Calculated properties

| crystal | symmetry | theory | elastic constant (C11) [GPa] | elastic constant (C12) [GPa] | elastic constant (C13) [GPa] | elastic constant (C33) [GPa] | elastic constant (C44) [GPa] | elastic constant (C66) [GPa] |
|---|---|---|---|---|---|---|---|---|
| NbWPd | P4/nmm | r2SCAN | 338 | 207 | 177 | 315 | 93.2 | 103 |